Computed values

When C58B42 glass (1.859 g/cm3) is calculated with r2SCAN+rVV10 (remark: a learned potential made the glass; this method failed its lab check; its conductivities tend to be low), the kAF (T = 100 K) is 0.424 W/m-K, the kAF (T = 150 K) is 0.756 W/m-K, the kAF (T = 200 K) is 1.07 W/m-K, the kAF (T = 250 K) is 1.35 W/m-K, the kAF (T = 400 K) is 1.89 W/m-K and the kAF (T = 500 K) is 2.09 W/m-K.
When Ag24Se76 glass is calculated with r2SCAN+rVV10 (remark: a learned potential made the glass; this method failed its lab check; its conductivities tend to be low), the kAF (T = 100 K) is 0.174 W/m-K, the kAF (T = 150 K) is 0.183 W/m-K, the kAF (T = 200 K) is 0.186 W/m-K, the kAF (T = 250 K) is 0.188 W/m-K, the kAF (T = 400 K) is 0.190 W/m-K and the kAF (T = 500 K) is 0.190 W/m-K.
We ran r2SCAN+rVV10 on 36.9Ta2O5–29.8TiO2–28.4GeO2–5Nb2O5 glass (mol%) (remark: a learned potential made the glass; this method failed its lab check; its conductivities tend to be low) and found that its kAF (T = 100 K) is 0.351 W/m-K, its kAF (T = 150 K) is 0.472 W/m-K, its kAF (T = 200 K) is 0.560 W/m-K, its kAF (T = 250 K) is 0.624 W/m-K, its kAF (T = 400 K) is 0.738 W/m-K and its kAF (T = 500 K) is 0.777 W/m-K.
We ran r2SCAN+rVV10 on Ge5Se50Te45 glass (remark: a learned potential made the glass; this method failed its lab check; its conductivities tend to be low) and found that its kAF (T = 600 K) is 0.134 W/m-K.
We ran r2SCAN+rVV10 on 66.3HfO2–28.4SiO2–5.3Ta2O5 glass (mol%) (remark: a learned potential made the glass; this method failed its lab check; its conductivities tend to be low) and found that its kAF (T = 600 K) is 0.783 W/m-K.
When Si0.53Ca0.47O1.19N0.227 glass is calculated with r2SCAN+rVV10 (remark: a learned potential made the glass; this method failed its lab check; its conductivities tend to be low), the kAF (T = 100 K) is 0.474 W/m-K, the kAF (T = 150 K) is 0.648 W/m-K, the kAF (T = 200 K) is 0.759 W/m-K, the kAF (T = 250 K) is 0.835 W/m-K, the kAF (T = 400 K) is 0.959 W/m-K and the kAF (T = 500 K) is 1.00 W/m-K.
When amorphous Ge35Sn15Te35Se15 is calculated with r2SCAN+rVV10 (remark: a learned potential made the glass; this method failed its lab check; its conductivities tend to be low), the kAF (T = 100 K) is 0.167 W/m-K, the kAF (T = 150 K) is 0.175 W/m-K, the kAF (T = 200 K) is 0.178 W/m-K, the kAF (T = 250 K) is 0.179 W/m-K, the kAF (T = 400 K) is 0.181 W/m-K and the kAF (T = 500 K) is 0.181 W/m-K.
When 61HfO2–13Al2O3–26SrO glass (mol%) is calculated with r2SCAN+rVV10 (remark: a learned potential made the glass; this method failed its lab check; its conductivities tend to be low), the kAF (T = 600 K) is 0.824 W/m-K.